DFT results

1. trigonal iridium zinc germanide (Ir3Zn2Ge) (space group #164): r2SCAN, from the Fermi surface direction-averaged plasma frequency 5.61 eV
2. Nb5Pd4P4 (space group I4/m): r2SCAN, from the Fermi surface direction-averaged plasma frequency 2.59 eV
3. hexagonal Ta3AsSe3 (space group #176): PBEsol, from the Fermi surface direction-averaged plasma frequency 1.71 eV
4. orthorhombic Li2Al intermetallic (space group #63): r2SCAN+rVV10, from the Fermi surface direction-averaged plasma frequency 5.31 eV